First-principles data

At the r2SCAN+rVV10 level, hexagonal TbAg3(CN)6·3H2O (No. 193) shows an energy separation between the two highest valence bands of 0.00 eV.
At the r2SCAN+U level, Sr2Ni(BO3)2 (C2/m) shows an energy above the hull (EAH) of 1 meV/atom and a ρ of 4.71 g/cm^3.
At the HSE06 level, cubic Zn4OSe3 (No. 215) shows a κph(300 K) along a from HSE06 Boltzmann transport calculations of 8.07 W m-1 K-1, a lattice thermal conductivity κb at room temperature from HSE06 BTE calculations of 8.07 W m-1 K-1, a κL,c (300 K, BTE, HSE06) of 8.07 W m-1 K-1, a Λ50 at room temperature (phonon BTE, HSE06) of 70.3 nm, a direction-averaged LTC in the isotopically pure limit at room temperature (phonon BTE at the HSE06 level) of 8.37 W m-1 K-1 and a 4-phonon scattering normalised by total scattering for heat-transporting modes at room temperature (phonon Boltzmann equation, HSE06 hybrid DFT) of 16.5 %.
According to r²SCAN, CmIr3P (I4mm) has a Vzz at the P nucleus of -3.90 ×10²¹ V/m² and a (Vxx − Vyy)/Vzz at the P site of 0.00.
According to r2SCAN+rVV10, monoclinic PdNb2Se4S2 (No. 12) has a formation enthalpy of -0.87 eV per atom.
According to r2SCAN+rVV10, Tl4GeS4 (Cc) has an elastic tensor component C11 of 27.3 GPa, an elastic tensor component C12 of 17.5 GPa, an elastic tensor component C13 of 23.6 GPa, an elastic tensor component C22 of 35.3 GPa, an elastic tensor component C23 of 16.4 GPa and an elastic tensor component C33 of 34.3 GPa.
According to r2SCAN+rVV10, La4AuAsS2 (P2/m) has an unscreened Drude plasma energy of 2.32 eV, an unscreened plasma energy (minimum over polarisation directions) of 2.02 eV, a lowest plasmon energy of 11.80 eV, a solar absorptance of an opaque sample of 58 %, a visible light transmittance of a 10 nm film of 66 % and a bandwidth of hyperbolic dispersion of 0.00 eV.
At the r²SCAN level, Ag8MgAl7O16 (C2/m) shows a formation enthalpy of -2.10 eV per atom.
According to r²SCAN, ScCoGe (Pnma) has a Drude plasma frequency of 1.49 eV, a r.m.s. Fermi speed of 2.10 ×10⁵ m/s, an interconnect figure of merit ρλ of 51.9 ×10⁻¹⁶ Ω m², a minimum plasma frequency of 1.42 eV, a maximum Drude plasma frequency of 1.56 eV and a ρλ along the most favorable axis of 46.5 ×10⁻¹⁶ Ω m².
At the r²SCAN level, Hf2Rh3Sn (P-3m1) shows a per-atom electron population of the occupied Sn(5p) states of 2.9 and a tin 5p band centre (filled states only, Fermi level at zero) of -3.93 eV.
At the r²SCAN level, tetragonal Al4Ir3Fe (No. 123) shows a total DOS at the Fermi energy calculated with SOC of 0.21 per eV per atom and a cohesive energy per atom with spin-orbit coupling (SOC) of 5.59 eV per atom.
At the r²SCAN level, amorphous W60Zr24B16 (remark: a learned potential made the glass; this method failed its lab check) shows a total thermal conductivity at room temperature of 4.92 W m-1 K-1, an electronic thermal conductivity at room temperature of 4.41 W m-1 K-1 and a lattice thermal conductivity at room temperature of 0.50 W m-1 K-1.
According to r2SCAN+rVV10, rhombohedral NbSe2H (No. 160) has a CBM effective mass of 0.60 m₀.
According to r²SCAN, Hf4AgAu (P4/mmm) has a product of resistivity and electron mean free path along the least favourable axis of 31.1 ×10⁻¹⁶ Ω m².
According to r2SCAN+rVV10, monoclinic AgB2PO6 (No. 15) has a CBM effective mass of 0.94 m₀.
At the r2SCAN+rVV10 level, tetragonal K2TeAt4 (No. 139) shows an energy above the hull (EAH) of 44 meV/atom, a ρ of 5.43 g/cm^3 and an E_form (SOC) of -0.748 eV per atom.
According to r²SCAN, the (310) surface of Y5Ag2 (C2/c) has a work function Φ of 3.27 eV.
At the r2SCAN+rVV10 level, trigonal UInHgCl6 (No. 163) shows an energy above the hull (EAH) of 201 meV/atom, a cohesive energy (E_coh) of 3.41 eV per atom, a ρ of 4.14 g/cm^3 and an E_form (SOC) of -1.496 eV per atom.
According to r²SCAN, cubic CuPt6Co (No. 225) has a Vzz at the Co nucleus of 0.00 ×10²¹ V/m² and a Vzz at the Cu nucleus of 0.00 ×10²¹ V/m².
At the r²SCAN level, tetragonal PtRu4Zr5 (No. 123) shows a real part of the relative permittivity at 633 nm of 1.3 and an imaginary part of the relative permittivity at 633 nm of 18.
According to r2SCAN+D3(BJ), a sheet of Ti2TeSe6 has an electron affinity of 5.22 eV.
At the r²SCAN level, orthorhombic AlPd2Ba (No. 59) shows a N(EF) of 0.33 per eV per atom.
At the r²SCAN level, monoclinic Ca2CmTaO6 (No. 7) shows a calculated E_gap with SO coupling of 3.27 eV.
According to r²SCAN, GaTa2C MAX phase (No. 194) has a resistivity ρ at 300 K of 19.5 μΩ cm.
At the r²SCAN level, rhombohedral RuCo2Sc4 (No. 166) shows a modulus of the ruthenium nuclear quadrupole coupling e²Qq/h of 26.9 MHz and a highest NQR transition frequency for Ru of 8.08 MHz.
At the r²SCAN level, hexagonal Zn2Ag2SiO5 (No. 173) shows a ρ of 5.74 g/cm^3, an energy above the lowest-energy combination of other phases of 64 meV/atom and a cohesive energy (E_coh) of 4.32 eV per atom.
According to r2SCAN+U, Ag3CrF7 (Cm) has a saturation magnetic polarisation Js of 0.16 T and a spin polarisation at the Fermi level of 100 %.
At the MACE-MPA-0 (machine-learned potential) level, monoclinic Cu2Ac2O5 (No. 12) shows a lowest ω_opt(Γ) (< 0 if imaginary) of 68.16 cm^-1.
At the r2SCAN+rVV10 level, triclinic C7H3OClF2 (No. 2) shows an energy above the hull (EAH) of 282 meV/atom, a cohesive energy (E_coh) of 5.21 eV per atom and a ρ of 1.83 g/cm^3.
At the r2SCAN with HSE06 band edges level, a Mg(Al) center in tetragonal AlInP2 (No. 122) shows an unpaired-electron count n_unp at a net charge of 0 of 1 and an unpaired-electron count n_unp at a net charge of -1 of 0.00.
According to PBEsol, rhombohedral In2Ga2Co3 (No. 166) has a density of states N(E) averaged over approximately EF ± 0.2 eV of 0.848 states/eV per atom.
At the PET-OMat-S (machine-learned potential) level, orthorhombic Zn2YGe (No. 38) shows a lowest ω_opt(Γ) (< 0 if imaginary) of 58.33 cm^-1.